- BaAlGe (space group P-6m2): r²SCAN+rVV10 magnetization M 0.0 Bohr magnetons per atom